YScAuAg (space group F-43m) / PBEsol / lowest q = 0 optical phonon frequency ν_opt (minus sign if imaginary): 51.99 cm⁻¹
Li4ZrS4 (space group I-42m) / HSE06 / lowest q = 0 optical phonon frequency ν_opt (minus sign if imaginary): 119.7 cm⁻¹
K3Cl2Br (space group P-3m1) / PBEsol / lowest q = 0 optical phonon frequency ν_opt (minus sign if imaginary): 64.25 cm⁻¹ / mean electronic dielectric constant ε∞: 2.470 / long-wavelength index of refraction (isotropic average): 1.571 / birefringence Δn (ne − no): -0.003
cubic NbCo2Sn / r2SCAN / lowest q = 0 optical phonon frequency ν_opt (minus sign if imaginary): 180.0 cm⁻¹
Ca2Cu2SiGe (space group P-6m2) / PET-OMAD-S (machine-learned potential) / lowest q = 0 optical phonon frequency ν_opt (minus sign if imaginary): 76.01 cm⁻¹
ScTi2Zn6 (space group P6/mmm) / PET-OMat-S (machine-learned potential) / lowest q = 0 optical phonon frequency ν_opt (minus sign if imaginary): 88.34 cm⁻¹
Pb2SnZrO6 (space group P4/mmm) / MACE-MPA-0 (machine-learned potential) / lowest q = 0 optical phonon frequency ν_opt (minus sign if imaginary): -124.2 cm⁻¹
TaRuO4 (space group Cmmm) / HSE06 / lowest q = 0 optical phonon frequency ν_opt (minus sign if imaginary): 62.35 cm⁻¹
Ta4Cr3 (space group I4/mmm) / HSE06 / lowest q = 0 optical phonon frequency ν_opt (minus sign if imaginary): -56.69 cm⁻¹
tungstenite (tungsten disulfide) (space group P6_3/mmc), strained +2.25% in shear between [11-20] and [0001] / MACE-MPA-0+D3(BJ) (machine-learned potential) / lowest q = 0 optical phonon frequency ν_opt (minus sign if imaginary): 20.36 cm⁻¹
AgSnGaF6 (space group P3), +3% (0001) biaxial strain, out-of-plane dimension fixed / PBEsol / lowest q = 0 optical phonon frequency ν_opt (minus sign if imaginary): 66.43 cm⁻¹ / mean electronic dielectric constant ε∞: 3.120 / long-wavelength index of refraction (isotropic average): 1.766 / birefringence Δn (ne − no): -0.108
Sc2Au2ZnCu (space group I4/mmm) / r2SCAN / lowest q = 0 optical phonon frequency ν_opt (minus sign if imaginary): 41.53 cm⁻¹
HfZrCN (space group P-6m2) / PBEsol / lowest q = 0 optical phonon frequency ν_opt (minus sign if imaginary): 88.26 cm⁻¹ / ab-plane electron-phonon resistivity at 300 K: 31.04 uOhm cm / e-ph resistivity at 300 K (I ∥ c): 19.11 uOhm cm / total EPC strength λ: 0.393 / electron mean free path at 300 K: 7.737 nm
YZrSb2 (space group R-3m) / PBEsol / lowest q = 0 optical phonon frequency ν_opt (minus sign if imaginary): 128.1 cm⁻¹
MgZnSeS (space group P1), -1.2% equibiaxial strain in (001) / PBEsol / lowest q = 0 optical phonon frequency ν_opt (minus sign if imaginary): 49.99 cm⁻¹ / mean electronic dielectric constant ε∞: 5.896 / long-wavelength index of refraction (isotropic average): 2.428
Nb3CN2 (space group Amm2) / PBEsol / lowest q = 0 optical phonon frequency ν_opt (minus sign if imaginary): 178.9 cm⁻¹
SrZrPd2 (space group P4/mmm), -0.5% equibiaxial strain in (001) / r2SCAN / lowest q = 0 optical phonon frequency ν_opt (minus sign if imaginary): 63.20 cm⁻¹
Y2CuAl (space group Fm-3m) / PET-OMAD-S (machine-learned potential) / lowest q = 0 optical phonon frequency ν_opt (minus sign if imaginary): 61.56 cm⁻¹
AlGeO3 (space group P-31m) / optPBE-vdW / lowest q = 0 optical phonon frequency ν_opt (minus sign if imaginary): 191.1 cm⁻¹
In2Al3P5 (space group I-4m2), 1 GPa / HSE06 / lowest q = 0 optical phonon frequency ν_opt (minus sign if imaginary): 61.79 cm⁻¹
BaSeI (space group Immm), on the lattice of BaTeI / PBEsol / lowest q = 0 optical phonon frequency ν_opt (minus sign if imaginary): 36.59 cm⁻¹
MgCd2HgSe4 (space group I-42m), +1.2% equibiaxial strain in (001) / PBEsol / lowest q = 0 optical phonon frequency ν_opt (minus sign if imaginary): 34.43 cm⁻¹
Al4N3P (space group P-43m) / PBEsol / lowest q = 0 optical phonon frequency ν_opt (minus sign if imaginary): 236.5 cm⁻¹ / mean κ_lat (T = 300 K): 65.34 W m-1 K-1 / κl,avg (300 K, no isotope scattering): 65.35 W m-1 K-1
YCoIn2 (space group Cmcm) / PBEsol / lowest q = 0 optical phonon frequency ν_opt (minus sign if imaginary): 86.36 cm⁻¹